1. SrAuO2 (R-3m): WC theoretical energy band gap 0.00 eV
2. IrPdCuGa (F-43m): r2SCAN free-carrier plasma energy without interband screening 5.43 eV, ħω of the lowest plasmon 18.61 eV, −ε_1/ε_2 at 633 nm 0.12, fraction of incident sunlight absorbed by an opaque specimen 41 %, visible transmittance T_vis at a film thickness of 10 nm 25 %, average interband ε₂ between 800 and 2500 nm 28
3. C8H4F3N (P2_1/c), point defect V(H), Wyckoff 4e, x = 0.1, y = 0.15, z = 0.89, equilibrated with the competing phases the compound would decompose into: r²SCAN+rVV10 with HSE06 band edges midgap formation energy 1.57 eV
4. W2Y2O7 (C2/m): r²SCAN+U band gap pressure coefficient -4.2 meV/GPa, theoretical V(dE_g/dV) 0.81 eV, theoretical a_V (lowest direct gap) 0.97 eV, logarithmic derivative of the magnetic moment with respect to volume 0.25, K 193 GPa
5. rhodium dioxide (RhO2) (P4_2/mnm): r2SCAN percent a-axis strain at 1% volumetric strain 0.40, relative change in cell parameter c (%) for a relative volume change of 1% 0.20
6. boron nitride (BN) (Fmm2), n-type conduction: HSE06 + spin-orbit coupling thermoelectric power at 900 K and a carrier density of 1e+18 cm⁻³ -592 uV/K, thermoelectric power at 900 K and a carrier density of 1e+19 cm⁻³ -395 uV/K, thermoelectric power at 900 K and a carrier density of 1e+20 cm⁻³ -206 uV/K, thermoelectric power at 900 K and a carrier density of 1e+21 cm⁻³ -70 uV/K
7. Co4Mn3As (I4/mmm): r2SCAN Co local moment 1.19 Bohr magnetons
8. La3Au4Zn4 (Immm): r2SCAN average Bader volume of La 22.2 Å^3, average Bader volume of Au 27.1 Å^3, average Bader volume of Zn 15.9 Å^3
9. BaRe2O8·H2O (P-1), (001) facet, outermost layer half a layer of H, subsurface half a layer of O, half a layer of H and 2 O, from the bulk band edges: HSE06 VBM depth below vacuum 8.60 eV
10. ordered AlAs0.8Sb0.2 (I-4): HLE16 theoretical energy band gap 2.00 eV
11. lanthanum chromite (LaCrO3) (Imma): r2SCAN (remark: doubtful) harmonic mean of the directional hole effective masses 3.985 m_0
12. SnHgAs2 (Cm): SevenNet-0 (machine-learned potential) E − E(I-42d ordering) 13.74 meV atom⁻¹